Sc2(TeO3)3 (space group P63/m), at 300 K by r2SCAN meta-GGA → median heat-carrier speed in the least thermally conductive direction 1.1 km/s, median lifetime of heat-carrying phonons along the direction of lowest thermal conductivity 17 ps
eldfellite (NaFeS2O8), calculated at 300 K by r²SCAN+U → v_median of heat-carrying phonons 2.8 km/s